First-principles data

Q: What does r²SCAN give for orthorhombic GaPt5Zn4 in Pmmm?
A: The volume is 14.3 Å³/atom.

Task: estimate the r2SCAN+rVV10 result for monoclinic Te4VW in Cm.
Answer: bulk modulus 46 GPa

Task: estimate the r²SCAN result for hexagonal CaNi4Sn2Y in P-6m2.
Answer: colour CIELAB (L*) 74, colour CIELAB (a*) 2, colour CIELAB (b*) 2 and colour CIELAB (C*) 3

Q: What does r²SCAN give for rhombohedral As5Fe12 in R32?
A: The electrons per atom (filled shells, Fe 3d) is 6.7, the band centre from the Fermi level (filled shells, Fe 3d) is -2.90 eV, the electrons per atom (filled shells, As 4s) is 1.7, the band centre from the Fermi level (filled shells, As 4s) is -12.55 eV, the electrons per atom (filled shells, As 4p) is 4.0 and the band centre from the Fermi level (filled shells, As 4p) is -5.06 eV.